We ran r2SCAN with HSE06 band edges on a vanadium dopant on a Mg site in orthorhombic Ca4MgSi2N6 (space group Fddd) (at the defect's most favorable μ limit) and found that its defect formation energy ΔHD,q (q = +2, EF = EV) is -1.55 eV, its defect formation energy ΔHD,q (q = 0, EF = EV) is 1.46 eV, its defect formation energy ΔHD,q (q = -1, EF = EV) is 4.36 eV and its defect formation energy ΔHD,q (q = -2, EF = EV) is 8.35 eV.
We ran r2SCAN+rVV10 with HSE06 band edges on a Mg dopant on a Cu site (MgCu) in tetragonal CuGa3As2Te2 (space group P-4m2) (at the defect's most favorable μ limit) and found that its defect formation energy ΔHD,q (q = +1, EF = EV) is 0.29 eV and its defect formation energy ΔHD,q (q = 0, EF = EV) is 1.21 eV.
When Sn on Zn's site in chalcopyrite ZnSnN2 (space group I-42d) (in equilibrium with the phases into which the crystal would decompose) is calculated with r2SCAN with HSE06 band edges (remark: further charges may be stable), the defect formation energy ΔHD,q (q = +2, EF = EV) is -1.81 eV and the defect formation energy ΔHD,q (q = +1, EF = EV) is -0.67 eV.
When a Na dopant on a Ba site (NaBa) in triclinic Ba(PF6)F (space group P-1) (at the defect's most favorable μ limit) is calculated with r2SCAN with HSE06 band edges (remark: further charges may be stable), the defect formation energy ΔHD,q (q = -1, EF = EV) is 3.12 eV.
We ran r2SCAN+rVV10 with HSE06 band edges on a Sb dopant on a Sn site (SbSn) in triclinic K2Au2SnS4 (space group P-1) (at the defect's most favorable μ limit) and found that its defect formation energy ΔHD,q (q = +1, EF = EV) is -0.60 eV, its defect formation energy ΔHD,q (q = 0, EF = EV) is 0.81 eV and its defect formation energy ΔHD,q (q = -1, EF = EV) is 2.55 eV.
We ran r2SCAN with HSE06 band edges on Ge on Zn's site in stannite Cu2ZnGeSe4 (space group I-42m) (in the growth that favours it most) (remark: further charges may be stable) and found that its defect formation energy ΔHD,q (q = +2, EF = EV) is 0.26 eV, its defect formation energy ΔHD,q (q = +1, EF = EV) is 0.46 eV and its defect formation energy ΔHD,q (q = 0, EF = EV) is 0.89 eV.
When an In dopant on a Cd site (InCd) in orthorhombic CdBe2Se3 (space group Fdd2) (at the defect's most favorable μ limit) is calculated with r2SCAN with HSE06 band edges, the defect formation energy ΔHD,q (q = +1, EF = EV) is -1.28 eV and the defect formation energy ΔHD,q (q = -1, EF = EV) is 3.95 eV.
We ran r2SCAN with HSE06 band edges on a Zr dopant on an Y site (ZrY) in rhombohedral Y2ScInS6 (space group R3) (lattice site 3a (0 0 0), growth environment most favourable for its incorporation) (remark: further charges may be stable) and found that its defect formation energy ΔHD,q (q = +1, EF = EV) is -1.57 eV.
When interstitial In in In3AlAs4 (space group P-43m) (in the growth that favours it most) is calculated with r2SCAN+rVV10 with HSE06 band edges (remark: further charges may be stable), the defect formation energy ΔHD,q (q = +1, EF = EV) is 1.92 eV and the defect formation energy ΔHD,q (q = 0, EF = EV) is 2.95 eV.
When an Al dopant on a Zn site (AlZn) in orthorhombic Ba2ZnSb2 (space group Ibam) (at the defect's most favorable μ limit) is calculated with r2SCAN+rVV10 with HSE06 band edges, the defect formation energy ΔHD,q (q = +1, EF = EV) is -0.26 eV and the defect formation energy ΔHD,q (q = 0, EF = EV) is 0.51 eV.
We ran r2SCAN with HSE06 band edges on a P vacancy (VP) in monoclinic Ag2P3 (space group C2/m) (Wyckoff site 8j, x = 0.17, y = 0.38, z = 0.68, optimal growth conditions for forming the defect) and found that its defect formation energy ΔHD,q (q = +1, EF = EV) is 1.27 eV, its defect formation energy ΔHD,q (q = 0, EF = EV) is 2.09 eV and its defect formation energy ΔHD,q (q = -1, EF = EV) is 2.63 eV.
When a C dopant on a Sb site (CSb) in hexagonal antiperovskite Ba3SbN (at the defect's most favorable μ limit) is calculated with r2SCAN+rVV10 with HSE06 band edges, the defect formation energy ΔHD,q (q = +2, EF = EV) is 2.94 eV, the defect formation energy ΔHD,q (q = +1, EF = EV) is 3.05 eV, the defect formation energy ΔHD,q (q = 0, EF = EV) is 3.53 eV and the defect formation energy ΔHD,q (q = -1, EF = EV) is 4.41 eV.